compound	space group	system	method	remark	result
TiSi2 deposited on Si (100), with interfacial P	-	-	r²SCAN with HSE06 band edges	this method failed its lab check	electron barrier height 0.33 eV; hole barrier height 0.79 eV
BeCu2BrCl3	Cm, #8	-2.4% biaxial strain in the (010) plane	r2SCAN	-	lowest zone-center optical phonon frequency (negative if imaginary) 51.34 cm-1
BaSrCaWO6	P-1, #2	conduction-band electrons	r²SCAN + SOC	-	thermopower at 900 K for a doping level of 1e+18 cm⁻³ -756 μV K⁻¹; thermopower at 900 K for a doping level of 1e+19 cm⁻³ -558 μV K⁻¹; thermopower at 900 K for a doping level of 1e+20 cm⁻³ -361 μV K⁻¹; thermopower at 900 K for a doping level of 1e+21 cm⁻³ -173 μV K⁻¹
SrPdP	P6_3/mmc, #194	-	PBEsol	-	bulk modulus K 83 GPa